At the MACE-MPA-0 (machine-learned potential) level, D022 titanium trialuminide shows a volume of the conventional unit cell of 124.6 Å³, a number of formula units Z of 2 and a volume per atom of 15.57 Å³. At the r2SCAN+SOC level, ZrZn2 [P-62m] shows a volume of the conventional unit cell of 151.4 Å³ and a number of atoms in the cell of 9. At the r2SCAN+D4 level, HfBi [P4/nmm] shows a volume of the conventional unit cell (Z = 2) of 106.8 Å³. According to WC, CaGeH6 [R-3] has a volume of the conventional unit cell (hexagonal axes, 24 atoms) of 227.4 Å³ and a volume per atom of 9.473 Å³. At the PET-MAD-S 1.6+D3(BJ) (machine-learned potential) level, Y4As2S3 [P-6m2] shows a volume of the conventional unit cell (Z = 1) of 228.2 Å³. According to r²SCAN, CaAu3Sn2 [C2/m] has a volume of the conventional unit cell (24 atoms) of 530.6 Å³ and a volume per atom of 22.11 Å³. According to r2SCAN+rVV10, C12H12Br2Cl2AuN2 [P-1] has a volume of the conventional unit cell (Z = 1) of 376.8 Å³. At the r2SCAN+rVV10 level, Cs3Co4Se4Cl2 [I4/mmm] shows a volume of the conventional unit cell (26 atoms) of 649.5 Å³ and a volume per atom of 24.98 Å³.